Calculated properties

According to HSE06+D3, ordered Ag$_{2}$Se$_{0.5}$S$_{0.5}$ (P2$_{1}$) has a unit cell volume (12 atoms) of 221.3 Å³.